CrCoRh6 in P4/mmm; r2SCAN + SOC; orbital moment of Co for c-axis magnetisation 0.094 Bohr magnetons; local orbital moment on Co for spin quantisation along the a axis 0.083 Bohr magnetons
TiV in P4/nmm; r2SCAN + SOC; Ti orbital magnetic moment (spin quantization axis along [110]) -0.009 Bohr magnetons; V orbital magnetic moment (spin quantization axis along [110]) -0.019 Bohr magnetons; orbital moment of V for c-axis magnetisation -0.018 Bohr magnetons